Simulation summary

Compound & Space group & System & Method & Remark & Result & experimental value \\
\hline
Ba2AuP & R-3m & - & PBEsol+D3 & without LO-TO splitting & highest-frequency Γ mode without LO–TO splitting 198 cm^-1 & - \\
Ta(110) deposited on SrSiO3(11-1) & - & - & r2SCAN+rVV10 & this method failed a lab check: work of separation & work of separation 1.09 J/m2 & - \\
Eu6PoO12 & R-3 & - & DFT (r2SCAN) & - & valence band effective density of states Nv at 300 K 3e+20 cm^-3; E(VB) − E(VB−1) in the spin channel of the valence-band maximum 0.03 eV; energy separation between the spin-up and spin-down valence-band maxima 1.25 eV & - \\
RbAg(HF2)2 & I222 & - & DFT (r2SCAN) & - & principal component of the electric field gradient at the rubidium site 3.51 ×10²¹ V/m²; (Vxx − Vyy)/Vzz at the Rb site 0.19; magnitude of the Rb quadrupole coupling constant 11.3 MHz; highest NQR transition frequency for Rb 5.69 MHz; principal component of the electric field gradient at the silver site 9.85 ×10²¹ V/m²; (Vxx − Vyy)/Vzz at the Ag site 0.53 & - \\
ZrTiSnS6 & R-3 & ordered R-3 structure with 0% unlike-atom pairs & PET-OMAD-S+D3(BJ) (machine-learned potential) & doubtful: it relaxed to a cell whose proportions differ from the given one's by over 8% & ΔEf -1.2 eV atom⁻¹ & - \\
CaFe2O4-type SrIn2O4 & - & O 1s level, reference: IrO2, in space group 136 & DFT (r2SCAN) & - & BE relative to the VBM 527.69 eV; core-level shift -2.31 eV; initial-state BE shift -3.65 eV; screening contribution to ΔEB 1.34 eV & - \\
KIn4Br5 & I4/m & - & r2SCAN+rVV10 & - & average net Bader charge per K atom 0.83 e; average net Bader charge per In atom 0.72 e; average net Bader charge per Br atom -0.74 e & - \\
Cs2KLuCl6 & Fm-3m & - & DFT (r2SCAN) & - & lowest optical phonon frequency at Γ (imaginary shown as negative) -35.20 cm^-1; mean high-frequency relative permittivity 2.515; static refractive index n(0) averaged over directions 1.586; birefringence (ne − no) 0.000 & - \\
HfIrPd2 & P4/mmm & - & DFT (r2SCAN) & - & (Vxx − Vyy)/Vzz at the Hf site 0.00; principal component of the electric field gradient at the palladium site -5.47 ×10²¹ V/m² & - \\
KIO4 & I41/a & - & HSE06+D3 & - & total (electronic + ionic) dielectric constant 6 & static permittivity 5.09 (scheelite structure, polycrystal, 298 K) \\
2H-WS2 & - & Ge_W defect & hybrid DFT (HSE06) & further charges may be stable & acceptor level (-/0) above Ev 0.32 eV; acceptor level (-/0) below Ec 1.26 eV; double acceptor level (2-/-) above Ev 0.98 eV; double acceptor level (2-/-) below Ec 0.61 eV & - \\
C5H8Te3 & C2/c & - & rVV10 & - & atomic volume 15 Å³/atom & - \\
BaY2CoO5 & P21/c & temperature: 300 & Boltzmann equation in r2SCAN+U & without scattering by spins & average lattice thermal conductivity at 300 K (r2SCAN+U) 2.73 W/m·K; lattice thermal conductivity along the least conductive direction at 300 K (BTE, r2SCAN+U) 2.39 W/m·K; κL,max/κL,min at 300 K from the r²SCAN+U phonon BTE 1.35 & - \\
Cu2NiF8 & P21/c & - & r2SCAN+U & - & opposite-spin valence band edge below the VBM 0.02 eV; opposite-spin conduction band edge above the CBM 0.23 eV & - \\
Na(110) deposited on YB6(110), coincidence cell 4 & - & - & r2SCAN+rVV10 & - & work of separation 1.88 J/m2; smallest cross-interface atomic separation 2.69 Å; ΔΦ (Na relative to YB6) -2.55 eV & - \\
ordered Ba0.75Ca0.25Se & Cmmm & conduction electrons & r2SCAN + spin-orbit coupling & - & Seebeck coefficient at 900 K and a carrier concentration of 1e+18 cm⁻³ -640 μV K⁻¹; Seebeck coefficient at 900 K and a carrier concentration of 1e+19 cm⁻³ -442 μV K⁻¹; Seebeck coefficient at 900 K and a carrier concentration of 1e+20 cm⁻³ -250 μV K⁻¹; Seebeck coefficient at 900 K and a carrier concentration of 1e+21 cm⁻³ -93 μV K⁻¹ & - \\
Sc2ZrNi3Si3 & P-6m2 & - & DFT (r2SCAN) & the magnetic order is undecided & magnetic moment per atom 0.0 Bohr magnetons per atom & - \\
Ba2GaSn4 & P21/m & - & DFT (r2SCAN) & - & barium 5d density of states at the Fermi energy per eV per barium atom 0.29; gallium 4s density of states at the Fermi energy per eV per gallium atom 0.053; gallium 4p density of states at the Fermi energy per eV per gallium atom 0.14; tin 5s density of states at the Fermi energy per eV per tin atom 0.028; tin 5p density of states at the Fermi energy per eV per tin atom 0.23 & - \\
PtSb(10-10) deposited on KN3(112) & - & - & r2SCAN+rVV10 & - & smallest cross-interface atomic separation 3.40 Å; interfacial dipole 0.32 eV & - \\
NaThON & R-3m & - & DFT (r2SCAN) & - & m*_DOS (electrons) 0.51 m₀; NC (300 K) 9.2e+18 cm^-3; gap to the next-higher conduction band 1.21 eV; hole eff. mass 1.2 m₀; density of states effective mass of holes 3.8 m₀; valence band effective density of states Nv at 300 K 1.9e+20 cm^-3 & - \\
Ruddlesden–Popper K3Cd2F7 & - & - & DFT (r2SCAN) & - & average net Bader charge per K atom 0.91 e; average net Bader charge per Cd atom 1.48 e; average net Bader charge per F atom -0.81 e & - \\
Ta4C3 & R3m & - & DFT (r2SCAN) & - & Eliashberg coupling constant λ 0.29; partial λ of the lowest three phonon branches relative to λ_tot 20 %; critical temperature for superconductivity 0.00 K; superconducting critical temperature Tc (anisotropic calculation) 0.00 K; electronic specific heat coefficient γ including electron-phonon enhancement 3.8 mJ/(K² mol of formula units); density of states at the Fermi level for both spins 0.18 per eV per atom & - \\
Sc3SnB & Pm-3m & - & DFT (r2SCAN) & - & average linear thermal expansion coefficient at 300 K 9.0 ppm/°C; average linear CTE (300–1000 K) 9.9 ppm/°C; coefficient of thermal expansion at 300 K in the full quasiharmonic approximation 9.4 ppm/°C; Gruneisen constant at 300 K 1.30; thermal pressure coefficient at 300 K 2.3 MPa/K; volumetric expansion from zero-point vibrations relative to the static lattice 0.51 % of volume & - \\
Zr2MnFe3 & P63/mmc & - & DFT (r2SCAN) & - & resistivity–mean free path product along the worst axis 30.5 ×10⁻¹⁶ Ω m²; transport spin polarization Pt 27 % & - \\
P63/mmc BN(0001) on R-3m RbErO2(0001) & - & - & r2SCAN+rVV10 with HSE06 band edges & 4f levels left out & valence-band offset (BN minus RbErO2) -4.60 eV; conduction-band offset (BN minus RbErO2) -4.17 eV & - \\
Mg2PBr & R-3m & - & hybrid DFT (HSE06) & - & calculated lowest direct bandgap 2.25 eV; calculated band gap including spin-orbit coupling 1.84 eV & - \\
(AlxY1−x)2O3 (x = 0.875) & R-3c & randomly mixed alloy & DFT (r2SCAN) & - & ΔEf -3.3 eV atom⁻¹ & - \\
MgHgZnTe3 & Cm & - & DFT (r2SCAN) & without LO-TO splitting & highest-frequency Γ mode without LO–TO splitting 255 cm^-1 & - \\
ZnV3O7 & P-1 & - & r2SCAN+U & - & mean Zn on-site force constant 161 N/m; mean V on-site force constant 326 N/m; mean O on-site force constant 222 N/m & - \\
W2FePt & P4/mmm & - & DFT (r2SCAN) & - & optical reflectivity R at 450 nm 60 %; optical reflectivity R at 550 nm 59 %; optical reflectivity R at 633 nm 62 %; optical reflectivity R at 650 nm 62 % & - \\
Ti2Cr2CN3 & Cmm2 & +1.5% [001] uniaxial strain & SCAN+rVV10 & - & density of states N(E) averaged over approximately EF ± 0.4 eV 0.267 states/eV per atom; largest local magnetic moment (spin contribution) 2.520 μ_B & - \\
Zr6Ge2B & P-62m & - & DFT (r2SCAN) & - & λ_dip (reflectance) 450 nm; reflectivity at the dip 36 % & - \\